DFT results

Compound & Space group & Theory & Result \\
\hline
Pt & Fm-3m & PBEsol & unit cell volume (4 atoms) 60.00 Å³ \\
tetragonal protactinium diphosphide & P4/nmm & r2SCAN & unit cell volume (Z = 2) 117.4 Å³ \\